Q: What does r²SCAN give for NbCu₄ (space group I4/m)?
A: The density of states within about 0.4 eV of the Fermi energy is 0.558 states/eV per atom.

Task: estimate the r²SCAN result for a neutral vacant germanium site in YbMn₂Ge₂ (space group I4/mmm) (25-atom cell) (remark: 4f moments left out).
Answer: density of states within about 0.4 eV of the Fermi energy 0.585 states/eV per atom, spin polarization ratio near the Fermi energy -21.96 %, total spin magnetic moment of the cell 27.51 Bohr magnetons and largest local magnetic moment (spin contribution) 3.266 Bohr magnetons

Q: What does LDA (VWN) give for W₃Ta₈Mo (space group Immm) (at 16 GPa)?
A: The density of states within about 0.4 eV of the Fermi energy is 0.888 states/eV per atom.

Q: What does WC give for a bismuth dopant on a niobium site (12-fold site) in Nb₅Te₄ (space group I4/m) (1 in 15)?
A: The density of states within about 0.4 eV of the Fermi energy is 0.516 states/eV per atom.

Task: estimate the GGA-PBEsol result for Cs₃RbK₂BiAs (space group P3m1) (2 + 2 superlattice).
Answer: density of states within about 0.4 eV of the Fermi energy 0.725 states/eV per atom

Task: estimate the r²SCAN result for ZrWSi (space group Pnma).
Answer: density of states within about 0.4 eV of the Fermi energy 0.386 states/eV per atom

Task: estimate the vdW-DF2 result for a neutral H interstitial in HfNiAl5 (space group P4/mmm) (28-atom cell).
Answer: density of states within about 0.4 eV of the Fermi energy 0.330 states/eV per atom

Task: estimate the rev-vdW-DF2 result for As₁₀Te₃ (space group R3̄m).
Answer: density of states within about 0.4 eV of the Fermi energy 0.185 states/eV per atom